Calculated properties

Ag10LaZn2 (space group Fmmm) was studied in DFT-r2SCAN, where its unit-cell volume equals 961.5 Å³ and its number of atoms in the cell equals 52.
Li2PdAuCd4 (space group P4/mmm) was studied in DFT-r2SCAN, where its unit-cell volume equals 140.6 Å³ and its number of atoms in the cell equals 8.
Within DFT-PBE, BrErO (space group P4/nmm) is found to have a unit cell volume (6 atoms) of 137.6 Å³.
Within SevenNet-0 (machine-learned potential), GaGeInO4 (space group R3m) is found to have a unit cell volume (hexagonal axes) of 286.8 Å³, a number of formula units Z of 3 and a volume per atom of 13.66 Å³.
Within PET-OMAD-S+D3(BJ) (machine-learned potential), CdMgTe2 (space group P-4m2) is found to have a unit cell volume of 130.0 Å³, a number of atoms in the cell of 4 and a volume per atom of 32.51 Å³.
Within DFT (LDA), GeO6Sc2Zn (space group R3) is found to have a volume of the unit cell (hexagonal axes, Z = 3) of 312.3 Å³ and a volume per atom of 10.41 Å³.
BaNd2CuO5 (space group P4/mbm) was studied in DFT-r2SCAN, where its unit cell volume equals 263.0 Å³ and its number of formula units Z equals 2.
Within DFT-PBEsol, GeLa6Pb2 (space group Amm2) is found to have a unit-cell volume (Z = 2) of 560.7 Å³ and a volume per atom of 31.15 Å³.
Ga2VO4 (space group P4122) was studied in r²SCAN+U, where its cell volume V equals 291.8 Å³, its number of atoms in the cell equals 28 and its volume per atom equals 10.42 Å³.
CuPd6Pt (space group Fm-3m) was studied in DFT-PBEsol, where its cell volume V (Z = 4) equals 456.1 Å³ and its volume per atom equals 14.25 Å³.
Within DFT-r2SCAN, NbNi2B2 (space group C2/m) is found to have a conventional cell volume (Z = 4) of 199.4 Å³.
AlBFeO4 (space group Pnma) was studied in r²SCAN+U, where its conventional cell volume equals 252.3 Å³, its number of formula units Z equals 4 and its volume per atom equals 9.010 Å³.
Within PBE+D3(BJ), BiPSr3 (space group Pm-3m) is found to have a unit-cell volume of 187.9 Å³, a number of formula units Z of 1 and a volume per atom of 37.58 Å³.
Within PET-OMat-S (machine-learned potential), In4P3Sb (space group I-42m) is found to have a unit cell volume (16 atoms) of 459.6 Å³.
Co2La2O5 (space group C2/c) was studied in DFT-PBEsol, where its cell volume V (Z = 4) equals 434.0 Å³ and its volume per atom equals 12.05 Å³.
PbPdPt (space group C2/m) was studied in r²SCAN+SOC, where its unit cell volume (Z = 4) equals 220.8 Å³.